Simulation summary

[r²SCAN] YScO3 (#185) (remark: signs depend on the cell's orientation): Pockels tensor component r33 (electronic part) = -0.20 pm/V, Pockels tensor component r13 (electronic part) = 0.10 pm/V, Pockels tensor component r51 (electronic part) = 0.09 pm/V